First-principles data

crystal  symmetry  theory  calculated bandgap [eV]
BiCu3S4  I-42m  HSE06  0.00